Fm-3m ErSb(100) on P63/mmc NiSb(10-11) was studied in r2SCAN+rVV10, where its interfacial work of separation equals 1.64 J m-2, its shortest interfacial contact distance equals 2.49 angstrom and its ΔΦ (ErSb relative to NiSb) equals -0.300 eV.
Within r2SCAN+rVV10, the cubic AlP(100)/TiO₂(112) [I4₁/amd] interface is found to have an interfacial work of separation of 2.09 J m-2, a shortest interfacial contact distance of 1.80 angstrom and an interface dipole of 1.02 eV.
Within r2SCAN+rVV10, the hexagonal Ru(10-10)/cubic YSe(100) interface is found to have an interfacial work of separation of 2.95 J m-2, a shortest interfacial contact distance of 2.49 angstrom and a ΔΦ (Ru relative to YSe) of 2.17 eV.
P4/mcc TaTe4(110) on Im-3m W(100), fit 4 was studied in r2SCAN+rVV10, where its interfacial work of separation equals 2.80 J m-2, its shortest interfacial contact distance equals 2.70 angstrom and its ΔΦ (TaTe₄ relative to W) equals -0.420 eV.
the cubic CuBr(110)/tetragonal AlGaAs₂(112) [zincblende (110)] interface, fit 2 was studied in r2SCAN+rVV10, where its interfacial work of separation equals 0.99 J m-2, its shortest interfacial contact distance equals 2.28 angstrom and its interface dipole equals -0.11 eV.
Within r2SCAN+rVV10, the rhombohedral RbLuSe₂(10-14)/TiO₂(100) [P4₂/mnm] interface is found to have an interfacial work of separation of 0.709 J m-2, a shortest interfacial contact distance of 2.22 angstrom and an interface dipole of -1.07 eV.
P-3m1 CaMg2Bi2(0001) on P63/mmc MoS2(0001) was studied in r2SCAN+rVV10, where its interfacial work of separation equals 0.46 J m-2 and its shortest interfacial contact distance equals 2.71 angstrom.
Cu(001)/B-terminated TiB₂(0001) was studied in r2SCAN+rVV10, where its interfacial work of separation equals 4.24 J m-2, its Wad (capped at 2γ_metal) equals 4.04 J m-2, its contact angle θ equals 0 degrees and its film–substrate separation equals 1.74 angstrom.